Simulation summary

hybrid DFT (HSE06) gives NaLiZn₂F₆ (space group C2/c, monoclinic) a calculated min. direct gap of 6.91 eV and a calculated band gap with SOC of 6.68 eV.
hybrid DFT (HSE06) predicts that CsLuCr₂O₈ (space group P3̄m1, trigonal) has a calculated min. direct gap of 3.97 eV and a calculated band gap with SOC of 3.95 eV.
hybrid DFT (HSE06) gives KNaNbCl₆ (space group P3̄1c, trigonal) a calculated min. direct gap of 1.61 eV.
hybrid DFT (HSE06) predicts that C₁₁H₁₀N₂O₅ (space group P1̄, triclinic) has a calculated min. direct gap of 3.61 eV and a calculated band gap with SOC of 3.55 eV.
DFT (r2SCAN) gives HfTiIr₂Sb₂ (space group Pm, monoclinic) a calculated min. direct gap of 1.30 eV and a calculated band gap with SOC of 1.05 eV.
hybrid DFT (HSE06) gives Sb₃O₄F (space group P2/c, monoclinic) a calculated min. direct gap of 3.75 eV.
hybrid DFT (HSE06) predicts that LaCuZnAs₂ (space group P3m1, trigonal) has a calculated min. direct gap of 1.08 eV.
DFT (r2SCAN) predicts that Ba₂Cu₂AlF₁₁ (space group P3₂, trigonal) has a calculated min. direct gap of 1.82 eV.
DFT (r2SCAN) predicts that P₄ON₆ (space group Pnnm, orthorhombic) has a calculated min. direct gap of 5.42 eV.
hybrid DFT (HSE06) gives AgN₂HO₆ (space group C2/c, monoclinic) a calculated min. direct gap of 4.62 eV and a calculated band gap with SOC of 4.49 eV.
hybrid DFT (HSE06) predicts that BaTiSeS2 (space group P4/mmm) has a calculated min. direct gap of 0.45 eV, a calculated band gap with SOC of 0.17 eV and a calculated lowest direct bandgap including spin-orbit interaction of 0.38 eV.
r2SCAN+U gives SrNi2V2O8·2H2O (space group C2/m) a calculated min. direct gap of 3.19 eV.
GW (G0W0 from r2SCAN) predicts that C₆H₁₂CaO₁₄P₂ (space group P1̄, triclinic) has a calculated min. direct gap of 6.83 eV, a quasiparticle weight at the valence band maximum of 0.81 and a quasiparticle weight at the conduction band minimum of 0.83.
hybrid DFT (HSE06) gives NaMgUCl₆ (space group P3̄1c, trigonal) a calculated min. direct gap of 3.27 eV.
hybrid DFT (HSE06) gives BeZnSi2P4 (space group I-4) a calculated min. direct gap of 1.97 eV and a calculated band gap with SOC of 1.95 eV.
hybrid DFT (HSE06) gives PtGeSe4 (space group C2/m) a calculated min. direct gap of 1.31 eV, a calculated band gap with SOC of 0.93 eV and a calculated lowest direct bandgap including spin-orbit interaction of 1.25 eV.
hybrid DFT (HSE06) gives Cd₂Sn₃O₈ (space group C2/m, monoclinic) a calculated min. direct gap of 2.91 eV, a calculated band gap with SOC of 2.91 eV and a calculated lowest direct bandgap including spin-orbit interaction of 2.91 eV.
hybrid DFT (HSE06) predicts that triclinic RbNbO₃ has a calculated min. direct gap of 5.07 eV and a calculated band gap with SOC of 5.07 eV.
hybrid DFT (HSE06) gives brannerite-type CdV₂O₆ a calculated min. direct gap of 3.75 eV.
hybrid DFT (HSE06) predicts that Gd₂O₂(CN₂) (space group P3̄m1, trigonal) has a calculated min. direct gap of 5.11 eV.
hybrid DFT (HSE06) predicts that Ba₃CaO₄ (space group R3̄m, rhombohedral) has a calculated min. direct gap of 3.60 eV, a calculated band gap with SOC of 3.49 eV, a crystal density of 5.58 g/cm^3 and an energy relative to competing phases of 73 meV/atom.
r2SCAN+rVV10 predicts that RbCaTaS₄ (space group P2₁/m, monoclinic) has a calculated min. direct gap of 2.80 eV and a calculated band gap with SOC of 2.74 eV.
r2SCANh gives SrHfTa₂O₆ (space group Pmmm, orthorhombic) a calculated min. direct gap of 0.62 eV, a crystal density of 9.42 g/cm^3 and an energy relative to competing phases of 54 meV/atom.
hybrid DFT (HSE06) predicts that Na3Ca3IO8 (space group R-3m) has a calculated min. direct gap of 2.57 eV, a calculated band gap with SOC of 2.56 eV and a calculated lowest direct bandgap including spin-orbit interaction of 2.56 eV.